Simulation summary

According to PBEsol+DMFT, MoCo (space group Pmma, #51) has an electronic heat capacity coefficient γ of 5.208 mJ/(mol K²). At the PBEsol+DMFT level, Ni$_{7}$Cu (space group Fm$\bar{3}$m, #225) (on the lattice of Ni7Ag) shows an electronic heat capacity coefficient γ of 168.24 mJ/(mol K²). According to PBEsol+DMFT, Ti$_{2}$TaWMo$_{2}$Co$_{2}$ (space group Pmm2, #25) (1 + 1 superlattice) has an electronic heat capacity coefficient γ of 30.976 mJ/(mol K²). According to PBEsol+DMFT, PdAlSb (space group F-43m) has an electronic heat capacity coefficient γ of 1.920 mJ/(mol K²). At the PBEsol+DMFT level, Re$_{3}$Pd$_{5}$ (space group P2/m, #10) (on the lattice of Mn3Pd5) shows an electronic heat capacity coefficient γ of 24.832 mJ/(mol K²). According to PBEsol+DMFT, SrAu$_{3}$Ni$_{2}$ (space group P6/mmm, #191) has an electronic heat capacity coefficient γ of 24.018 mJ/(mol K²). At the PBEsol+DMFT level, Mn3Rh (space group P-4m2) shows an electronic heat capacity coefficient γ of 53.88 mJ/(mol K²). At the PBEsol+DMFT level, Fe$_{2}$S$_{3}$ (space group P2$_{1}$/m, #11) shows an electronic heat capacity coefficient γ of 16.460 mJ/(mol K²). According to PBEsol+DMFT, TiGaAl$_{2}$ (space group I4/mmm, #139) has an electronic heat capacity coefficient γ of 4.040 mJ/(mol K²). At the PBEsol+DMFT level, Cu3FeS4 (space group I-42m) shows an electronic heat capacity coefficient γ of 32.208 mJ/(mol K²). According to PBEsol+DMFT, the (10$\bar{1}$0) facet of IrCo (space group P$\bar{3}$m1, #164) (6.9 Å film) has an electronic heat capacity coefficient γ of 28.86 mJ/(mol K²). At the PBEsol+DMFT level, SmCoSi (space group P4/nmm, #129) shows an electronic heat capacity coefficient γ of 7.593 mJ/(mol K²). According to PBEsol+DMFT, ZrNi2Si2 (space group I4/mmm) (+6.75% shear strain between [100] and [001]) has an electronic heat capacity coefficient γ of 6.535 mJ/(mol K²). According to PBEsol+DMFT, rutile VO2 (space group P42/mnm) has an electronic heat capacity coefficient γ of 20.790 mJ/(mol K²). At the PBEsol+DMFT level, Co$_{3}$Ag$_{2}$PdSb$_{6}$ (space group R$\bar{3}$, #148) shows an electronic heat capacity coefficient γ of 28.36 mJ/(mol K²). According to PBEsol+DMFT, MoPt$_{2}$Cd (space group P4/mmm, #123) (on the lattice of CrPt2Cd) has an electronic heat capacity coefficient γ of 6.760 mJ/(mol K²). At the PBEsol+DMFT level, RuPt$_{8}$ (space group I4/mmm, #139) shows an electronic heat capacity coefficient γ of 47.718 mJ/(mol K²). At the PBEsol+DMFT level, MoSnS$_{2}$Se$_{2}$ (space group R3m, #160) (at 3 GPa) shows an electronic heat capacity coefficient γ of 2.472 mJ/(mol K²). According to PBEsol+DMFT, Nb$_{2}$Co$_{8}$NiGa (space group P3m1, #156) has an electronic heat capacity coefficient γ of 73.42 mJ/(mol K²). According to PBEsol+DMFT, Hf$_{2}$Nb$_{4}$CN$_{5}$ (space group P3m1, #156) has an electronic heat capacity coefficient γ of 11.80 mJ/(mol K²). At the PBEsol+DMFT level, the (100) facet of WMo$_{2}$Al$_{8}$ (space group C2/m, #12) (9.0 Å film) shows an electronic heat capacity coefficient γ of 16.69 mJ/(mol K²). According to PBEsol+DMFT, the (11$\bar{2}$0) facet of Co$_{2}$Ni$_{2}$InSb (space group P$\bar{6}$m2, #187) (6.4 Å film) (remark: not the ground state) has an electronic heat capacity coefficient γ of 86.10 mJ/(mol K²). According to PBEsol+DMFT, TiPt7 (space group P-6m2) has an electronic heat capacity coefficient γ of 25.584 mJ/(mol K²). At the PBEsol+DMFT level, Ca$_{2}$CoNaN (space group P4/mmm, #123) shows an electronic heat capacity coefficient γ of 9.955 mJ/(mol K²).